| Formula | Space group | Theory | Remark | Result |
|---|---|---|---|---|
| hexagonal Ca6AgIn | P-6m2 | DFT-PBEsol | - | conventional cell volume 249.8 Å³; number of atoms in the cell 8; volume per atom 31.23 Å³ |
| orthorhombic Y3Ru3Zn | Cmcm | DFT (r2SCAN) | - | cell volume 577.9 Å³; number of atoms in the cell 28 |
| PrFe2GaP | I4mm | DFT (LDA) | doubtful | unit-cell volume (10 atoms) 151.5 Å³ |
| FeAsO4 | I41md | r2SCAN+rVV10 | - | unit cell volume (24 atoms) 233.3 Å³ |
| orthorhombic NbNiB | Cmcm | DFT (r2SCAN) | - | unit cell volume (Z = 4) 133.0 Å³ |
| tetragonal FeRu | P4/nmm | AM05 | - | unit cell volume (8 atoms) 96.08 Å³; volume per atom 12.01 Å³ |
| tetragonal Cs2PdBr4 (cesium tetrabromopalladate) | I4/mmm | DFT-PBEsol | - | cell volume V 574.1 Å³; number of atoms in the cell 14 |
| Ag2HgSiS4 | I-42m | HISS+SOC | - | conventional cell volume (16 atoms) 355.8 Å³ |
| InLuZn | P-62m | DFT-PBEsol | - | unit-cell volume 184.6 Å³; number of formula units Z 3 |
| hexagonal BaGa4O7 | P6_3/m | HISS | - | cell volume V 301.5 Å³; number of formula units Z 2; volume per atom 12.56 Å³ |
| hexagonal CuNbO2 | P-6m2 | r2SCAN+rVV10 | - | unit-cell volume 46.24 Å³; number of atoms in the cell 4 |
| monoclinic Au4Cu2LiZn2 | C2/m | hybrid DFT (HSE06) | - | unit cell volume (Z = 2) 272.2 Å³ |